When monoclinic Pt2InGa [P21/m] is calculated with DFT-r2SCAN, the plasma frequency ωp is 6.11 eV, the rms band velocity at the Fermi level is 10.0 ×10⁵ m/s, the figure of merit ρ0λ is 14.2 ×10⁻¹⁶ Ω m², the lowest free-carrier plasma energy is 4.80 eV, the Drude plasma energy (maximum over directions) is 6.93 eV and the product of bulk resistivity and mean free path (ρ0λ) along the optimal axis is 11.2 ×10⁻¹⁶ Ω m². When hexagonal Sc2CAs [P63/mmc] is calculated with DFT-r2SCAN, the plasma frequency ωp is 5.07 eV, the rms band velocity at the Fermi level is 8.22 ×10⁵ m/s, the figure of merit ρ0λ is 16.2 ×10⁻¹⁶ Ω m², the lowest free-carrier plasma energy is 0.64 eV, the Drude plasma energy (maximum over directions) is 6.20 eV and the product of bulk resistivity and mean free path (ρ0λ) along the optimal axis is 10.9 ×10⁻¹⁶ Ω m². We ran DFT-r2SCAN on tetragonal Mn6FeCo [P4/mmm] and found that its plasma frequency ωp is 2.79 eV, its rms band velocity at the Fermi level is 3.39 ×10⁵ m/s, its figure of merit ρ0λ is 23.0 ×10⁻¹⁶ Ω m², its lowest free-carrier plasma energy is 2.42 eV, its Drude plasma energy (maximum over directions) is 3.40 eV and its product of bulk resistivity and mean free path (ρ0λ) along the optimal axis is 15.5 ×10⁻¹⁶ Ω m². We ran DFT-r2SCAN on NiCu4Zn [C2/m] and found that its plasma frequency ωp is 6.70 eV, its rms band velocity at the Fermi level is 7.32 ×10⁵ m/s, its figure of merit ρ0λ is 8.23 ×10⁻¹⁶ Ω m², its lowest free-carrier plasma energy is 6.13 eV, its Drude plasma energy (maximum over directions) is 6.98 eV and its product of bulk resistivity and mean free path (ρ0λ) along the optimal axis is 7.58 ×10⁻¹⁶ Ω m². When La3Pt2Ga3 [Cmcm] is calculated with DFT-r2SCAN, the plasma frequency ωp is 3.00 eV, the rms band velocity at the Fermi level is 3.63 ×10⁵ m/s, the figure of merit ρ0λ is 21.6 ×10⁻¹⁶ Ω m², the lowest free-carrier plasma energy is 2.26 eV, the Drude plasma energy (maximum over directions) is 4.07 eV and the product of bulk resistivity and mean free path (ρ0λ) along the optimal axis is 12.3 ×10⁻¹⁶ Ω m². We ran DFT-r2SCAN on Hf3Sb [I-4] and found that its plasma frequency ωp is 1.45 eV, its rms band velocity at the Fermi level is 1.79 ×10⁵ m/s, its figure of merit ρ0λ is 46.1 ×10⁻¹⁶ Ω m², its lowest free-carrier plasma energy is 1.17 eV, its Drude plasma energy (maximum over directions) is 1.88 eV and its product of bulk resistivity and mean free path (ρ0λ) along the optimal axis is 29.8 ×10⁻¹⁶ Ω m². When hexagonal La2Pd2SiP [P-6m2] is calculated with DFT-r2SCAN, the plasma frequency ωp is 3.13 eV, the rms band velocity at the Fermi level is 4.78 ×10⁵ m/s, the figure of merit ρ0λ is 27.3 ×10⁻¹⁶ Ω m², the lowest free-carrier plasma energy is 0.86 eV, the Drude plasma energy (maximum over directions) is 3.79 eV and the product of bulk resistivity and mean free path (ρ0λ) along the optimal axis is 19.1 ×10⁻¹⁶ Ω m². When orthorhombic BaAgCd2 [Cmcm] is calculated with DFT-r2SCAN, the plasma frequency ωp is 3.90 eV, the rms band velocity at the Fermi level is 6.21 ×10⁵ m/s, the figure of merit ρ0λ is 22.0 ×10⁻¹⁶ Ω m², the lowest free-carrier plasma energy is 2.70 eV, the Drude plasma energy (maximum over directions) is 4.42 eV and the product of bulk resistivity and mean free path (ρ0λ) along the optimal axis is 15.9 ×10⁻¹⁶ Ω m². We ran DFT-r2SCAN on orthorhombic ScPd3Au4 [Immm] and found that its plasma frequency ωp is 4.60 eV, its rms band velocity at the Fermi level is 5.92 ×10⁵ m/s, its figure of merit ρ0λ is 15.0 ×10⁻¹⁶ Ω m², its lowest free-carrier plasma energy is 3.82 eV, its Drude plasma energy (maximum over directions) is 5.15 eV and its product of bulk resistivity and mean free path (ρ0λ) along the optimal axis is 12.6 ×10⁻¹⁶ Ω m². We ran r²SCAN+rVV10 on InTa2Se4 [Imm2] and found that its plasma frequency ωp is 2.16 eV, its rms band velocity at the Fermi level is 3.42 ×10⁵ m/s, its figure of merit ρ0λ is 37.2 ×10⁻¹⁶ Ω m², its lowest free-carrier plasma energy is 0.46 eV, its Drude plasma energy (maximum over directions) is 2.81 eV and its product of bulk resistivity and mean free path (ρ0λ) along the optimal axis is 22.0 ×10⁻¹⁶ Ω m². We ran DFT-r2SCAN on NdPdCd2 [Cmcm] and found that its plasma frequency ωp is 3.44 eV, its rms band velocity at the Fermi level is 4.95 ×10⁵ m/s, its figure of merit ρ0λ is 22.2 ×10⁻¹⁶ Ω m², its lowest free-carrier plasma energy is 2.34 eV, its Drude plasma energy (maximum over directions) is 4.29 eV and its product of bulk resistivity and mean free path (ρ0λ) along the optimal axis is 14.7 ×10⁻¹⁶ Ω m². When trigonal In2CrTe4 [P-3m1] is calculated with r²SCAN+rVV10, the plasma frequency ωp is 1.48 eV, the rms band velocity at the Fermi level is 3.00 ×10⁵ m/s, the figure of merit ρ0λ is 69.8 ×10⁻¹⁶ Ω m², the lowest free-carrier plasma energy is 1.10 eV, the Drude plasma energy (maximum over directions) is 1.64 eV and the product of bulk resistivity and mean free path (ρ0λ) along the optimal axis is 56.8 ×10⁻¹⁶ Ω m². When tetragonal CoPt6Ga [P4/mmm] is calculated with DFT-r2SCAN, the plasma frequency ωp is 4.55 eV, the rms band velocity at the Fermi level is 3.93 ×10⁵ m/s, the figure of merit ρ0λ is 9.95 ×10⁻¹⁶ Ω m², the lowest free-carrier plasma energy is 3.62 eV, the Drude plasma energy (maximum over directions) is 4.96 eV and the product of bulk resistivity and mean free path (ρ0λ) along the optimal axis is 8.56 ×10⁻¹⁶ Ω m². When monoclinic Co3Si4 [C2/m] is calculated with DFT-r2SCAN, the plasma frequency ωp is 3.88 eV, the rms band velocity at the Fermi level is 3.51 ×10⁵ m/s, the figure of merit ρ0λ is 12.5 ×10⁻¹⁶ Ω m², the lowest free-carrier plasma energy is 2.66 eV, the Drude plasma energy (maximum over directions) is 4.97 eV and the product of bulk resistivity and mean free path (ρ0λ) along the optimal axis is 7.85 ×10⁻¹⁶ Ω m². We ran DFT-r2SCAN on Ba3Cu4Si2 [C2/m] and found that its plasma frequency ωp is 3.21 eV, its rms band velocity at the Fermi level is 4.79 ×10⁵ m/s, its figure of merit ρ0λ is 24.6 ×10⁻¹⁶ Ω m², its lowest free-carrier plasma energy is 1.62 eV, its Drude plasma energy (maximum over directions) is 4.93 eV and its product of bulk resistivity and mean free path (ρ0λ) along the optimal axis is 11.2 ×10⁻¹⁶ Ω m². When Ti2Ta4Al3C3 [C2/c] is calculated with DFT-r2SCAN, the plasma frequency ωp is 3.86 eV, the rms band velocity at the Fermi level is 5.04 ×10⁵ m/s, the figure of merit ρ0λ is 17.9 ×10⁻¹⁶ Ω m², the lowest free-carrier plasma energy is 2.57 eV, the Drude plasma energy (maximum over directions) is 4.37 eV and the product of bulk resistivity and mean free path (ρ0λ) along the optimal axis is 14.5 ×10⁻¹⁶ Ω m². We ran DFT-r2SCAN on Sc2WAl3 [P63/mmc] and found that its plasma frequency ωp is 2.95 eV, its rms band velocity at the Fermi level is 3.64 ×10⁵ m/s, its figure of merit ρ0λ is 21.6 ×10⁻¹⁶ Ω m², its lowest free-carrier plasma energy is 2.53 eV, its Drude plasma energy (maximum over directions) is 3.64 eV and its product of bulk resistivity and mean free path (ρ0λ) along the optimal axis is 13.1 ×10⁻¹⁶ Ω m². We ran DFT-r2SCAN on tetragonal MgZn4Al2 [I4/mmm] and found that its plasma frequency ωp is 7.67 eV, its rms band velocity at the Fermi level is 11.6 ×10⁵ m/s, its figure of merit ρ0λ is 10.3 ×10⁻¹⁶ Ω m², its lowest free-carrier plasma energy is 7.50 eV, its Drude plasma energy (maximum over directions) is 7.76 eV and its product of bulk resistivity and mean free path (ρ0λ) along the optimal axis is 10.3 ×10⁻¹⁶ Ω m². We ran r²SCAN+rVV10 on monoclinic Ba2CaLaSe4 [P2/m] and found that its plasma frequency ωp is 3.07 eV, its rms band velocity at the Fermi level is 6.45 ×10⁵ m/s, its figure of merit ρ0λ is 33.9 ×10⁻¹⁶ Ω m², its lowest free-carrier plasma energy is 2.86 eV, its Drude plasma energy (maximum over directions) is 3.18 eV and its product of bulk resistivity and mean free path (ρ0λ) along the optimal axis is 31.7 ×10⁻¹⁶ Ω m². When monoclinic Na2MnScTe4 [P2/m] is calculated with r²SCAN+rVV10, the plasma frequency ωp is 1.86 eV, the rms band velocity at the Fermi level is 3.67 ×10⁵ m/s, the figure of merit ρ0λ is 56.7 ×10⁻¹⁶ Ω m², the lowest free-carrier plasma energy is 0.93 eV, the Drude plasma energy (maximum over directions) is 2.21 eV and the product of bulk resistivity and mean free path (ρ0λ) along the optimal axis is 40.2 ×10⁻¹⁶ Ω m². We ran r²SCAN+rVV10 on tetragonal NiTh5Se4 [I4/m] and found that its plasma frequency ωp is 2.56 eV, its rms band velocity at the Fermi level is 3.28 ×10⁵ m/s, its figure of merit ρ0λ is 27.4 ×10⁻¹⁶ Ω m², its lowest free-carrier plasma energy is 2.16 eV, its Drude plasma energy (maximum over directions) is 3.22 eV and its product of bulk resistivity and mean free path (ρ0λ) along the optimal axis is 19.4 ×10⁻¹⁶ Ω m². When monoclinic V4Mo2Al3 [C2/m] is calculated with DFT-r2SCAN, the plasma frequency ωp is 2.24 eV, the rms band velocity at the Fermi level is 1.84 ×10⁵ m/s, the figure of merit ρ0λ is 20.4 ×10⁻¹⁶ Ω m², the lowest free-carrier plasma energy is 1.84 eV, the Drude plasma energy (maximum over directions) is 2.44 eV and the product of bulk resistivity and mean free path (ρ0λ) along the optimal axis is 18.3 ×10⁻¹⁶ Ω m². We ran DFT-r2SCAN on YAcCo4B4 [P4/mmm] and found that its plasma frequency ωp is 3.22 eV, its rms band velocity at the Fermi level is 3.51 ×10⁵ m/s, its figure of merit ρ0λ is 18.2 ×10⁻¹⁶ Ω m², its lowest free-carrier plasma energy is 3.10 eV, its Drude plasma energy (maximum over directions) is 3.46 eV and its product of bulk resistivity and mean free path (ρ0λ) along the optimal axis is 16.4 ×10⁻¹⁶ Ω m². When cubic CuSn4S8 [F-43m] is calculated with DFT-r2SCAN, the plasma frequency ωp is 2.63 eV, the rms band velocity at the Fermi level is 5.13 ×10⁵ m/s and the figure of merit ρ0λ is 36.5 ×10⁻¹⁶ Ω m². We ran r²SCAN+rVV10 on tetragonal BaAu2Bi2 [I4/mmm] and found that its plasma frequency ωp is 5.57 eV, its rms band velocity at the Fermi level is 8.82 ×10⁵ m/s, its figure of merit ρ0λ is 15.7 ×10⁻¹⁶ Ω m², its lowest free-carrier plasma energy is 2.00 eV, its Drude plasma energy (maximum over directions) is 6.68 eV and its product of bulk resistivity and mean free path (ρ0λ) along the optimal axis is 11.4 ×10⁻¹⁶ Ω m². When tetragonal Ir2AlB2 [I4/mmm] is calculated with DFT-r2SCAN, the plasma frequency ωp is 5.74 eV, the rms band velocity at the Fermi level is 6.10 ×10⁵ m/s, the figure of merit ρ0λ is 9.89 ×10⁻¹⁶ Ω m², the lowest free-carrier plasma energy is 3.06 eV, the Drude plasma energy (maximum over directions) is 6.68 eV and the product of bulk resistivity and mean free path (ρ0λ) along the optimal axis is 7.49 ×10⁻¹⁶ Ω m². When monoclinic Cr2Rh3Ir3 [Pm] is calculated with DFT-r2SCAN, the plasma frequency ωp is 4.31 eV, the rms band velocity at the Fermi level is 3.28 ×10⁵ m/s, the figure of merit ρ0λ is 9.28 ×10⁻¹⁶ Ω m², the lowest free-carrier plasma energy is 3.26 eV, the Drude plasma energy (maximum over directions) is 4.78 eV and the product of bulk resistivity and mean free path (ρ0λ) along the optimal axis is 7.77 ×10⁻¹⁶ Ω m². We ran DFT-r2SCAN on Ta4WMo5 [P4/mmm] and found that its plasma frequency ωp is 7.17 eV, its rms band velocity at the Fermi level is 8.35 ×10⁵ m/s, its figure of merit ρ0λ is 8.48 ×10⁻¹⁶ Ω m², its lowest free-carrier plasma energy is 6.64 eV, its Drude plasma energy (maximum over directions) is 7.41 eV and its product of bulk resistivity and mean free path (ρ0λ) along the optimal axis is 7.87 ×10⁻¹⁶ Ω m². When Y3Pd3Al [Cmcm] is calculated with DFT-r2SCAN, the plasma frequency ωp is 3.12 eV, the rms band velocity at the Fermi level is 4.06 ×10⁵ m/s, the figure of merit ρ0λ is 22.4 ×10⁻¹⁶ Ω m², the lowest free-carrier plasma energy is 1.93 eV, the Drude plasma energy (maximum over directions) is 4.44 eV and the product of bulk resistivity and mean free path (ρ0λ) along the optimal axis is 11.8 ×10⁻¹⁶ Ω m². When orthorhombic ZrPdSi [Pnma] is calculated with DFT-r2SCAN, the plasma frequency ωp is 1.05 eV, the rms band velocity at the Fermi level is 3.34 ×10⁵ m/s, the figure of merit ρ0λ is 154 ×10⁻¹⁶ Ω m², the lowest free-carrier plasma energy is 0.94 eV, the Drude plasma energy (maximum over directions) is 1.24 eV and the product of bulk resistivity and mean free path (ρ0λ) along the optimal axis is 117 ×10⁻¹⁶ Ω m². When orthorhombic MgTi3Zn4 [Pmmm] is calculated with DFT-r2SCAN, the plasma frequency ωp is 2.21 eV, the rms band velocity at the Fermi level is 2.87 ×10⁵ m/s, the figure of merit ρ0λ is 31.2 ×10⁻¹⁶ Ω m², the lowest free-carrier plasma energy is 1.41 eV, the Drude plasma energy (maximum over directions) is 3.26 eV and the product of bulk resistivity and mean free path (ρ0λ) along the optimal axis is 15.2 ×10⁻¹⁶ Ω m². We ran DFT-r2SCAN on tetragonal TiV4Ru5 [P4/mmm] and found that its plasma frequency ωp is 4.66 eV, its rms band velocity at the Fermi level is 3.55 ×10⁵ m/s, its figure of merit ρ0λ is 9.11 ×10⁻¹⁶ Ω m², its lowest free-carrier plasma energy is 3.92 eV, its Drude plasma energy (maximum over directions) is 4.98 eV and its product of bulk resistivity and mean free path (ρ0λ) along the optimal axis is 7.75 ×10⁻¹⁶ Ω m².